DFT results

Crystal & Space group & Case & Functional & Remark & Result \\
\hline
orthorhombic Au$_{3}$AgSn$_{2}$ & Cmcm, No. 63 & (1 0 0) face, 12.0 Å film & PET-MAD-S 1.6 (machine-learned potential) & doubtful: the cells may differ in a second way, such as a distortion that only some of them made, so their differences needn't come from the stated change & surface formation energy 0.6 J/m^2 \\
RhS2O6F2 & P-1 & - & r2SCAN+rVV10 & - & layer thickness d (between outermost atomic centres) 6.38 Å; layer-to-layer distance in the crystal 6.90 Å; minimum interlayer atom–atom distance 2.84 Å \\
tetragonal Na$_{2}$HgSiSe$_{4}$ & I$\bar{4}$2m, No. 121 & - & BLYP & without LO-TO splitting & highest phonon wavenumber at q = 0 (without LO–TO splitting) 369 cm⁻¹ \\
monoclinic Na$_{2}$Cd$_{2}$Se$_{2}$S & C2/m, No. 12 & - & HSE06 hybrid DFT & - & theoretical lowest direct bandgap 2.20 eV; theoretical band gap in the presence of spin-orbit coupling 2.14 eV \\
monoclinic PtSe$_{2}$O$_{5}$ & C2/c, No. 15 & at 600 K & r2SCAN+rVV10 & - & ω at 50% κ$_{ph}$ accumulation 38 cm⁻¹; ω at 90% κ$_{ph}$ accumulation 179 cm⁻¹ \\
AuAgS4 & P2/c & Se substituting for S (site 1 of 2), 1 in 16 & HSE06 hybrid DFT & doubtful: it includes the strain energy of another functional's geometry & ΔE$_{sub}$ -0.1 eV \\
orthorhombic Nb$_{2}$Co$_{3}$Ru$_{3}$ & Pmmm, No. 47 & - & r2SCAN meta-GGA & - & E$_{f}$ -0.1 eV per atom \\
Ag2Ge3Br8 & C2/m & - & r2SCAN+rVV10 & - & m* of holes at 4° from the a-axis 0.60 m_0; hole effective mass along the b axis 0.68 m_0; hole effective mass at 4 degrees from the direction perpendicular to the ab plane 1.6 m_0 \\